Simulation summary

LaBr2 (#164)
functional: r²SCAN+rVV10
remark: the magnetic order is undecided
magnetic moment per formula unit: 0.00 μB

Ba3Ir2O9 (#166)
functional: DFT (r2SCAN)
net moment: 0.00 μB/formula unit

InAsTe (#62)
functional: r²SCAN+rVV10
total spin moment per formula unit: 0.00 μB

BaSnGePN5 (P212121)
functional: r²SCAN+rVV10
net moment: 0.00 μB/formula unit

MnPd (#194)
functional: DFT-PBE
remark: not the ground state
total magnetic moment per formula unit: 4.27 μB

Cr2Re2O9 (#43)
functional: PBE+U
magnetic moment: 0.00 μB/formula unit

Ba4HfRu3O12 (#166)
functional: DFT-PBEsol
remark: other calculations of this phase find no net moment
magnetic moment: 3.17 μB per formula unit

β-Fe2O(PO4)
functional: r²SCAN+U
magnetic moment: 0.00 μB/formula unit

MnFeB2 (#38)
functional: DFT (r2SCAN)
magnetic moment per formula unit: 4.42 μB

Ag3NiF6 (#14)
functional: r²SCAN+U
total spin moment: 1.0 μB/formula unit

Mn3FeGe4 (#146)
functional: DFT (r2SCAN)
remark: the magnetic order is undecided
net magnetic moment: 9.43 μB/formula unit

In2AlN3 (#186)
functional: HSEsol
total magnetic moment: 0.00 μB/formula unit

KMnP (P4/nmm)
functional: DFT-PBEsol
remark: not the ground state
total spin moment: 1.65 μB per formula unit

WTeO6 (#148)
functional: hybrid DFT (HSE06)
total magnetization: 0.00 μB per formula unit

PtNi3 (#47)
functional: DFT-PBE
net moment per formula unit: 2.37 μB

PbPtS (P213)
functional: DFT (r2SCAN)
net moment per formula unit: 0.00 μB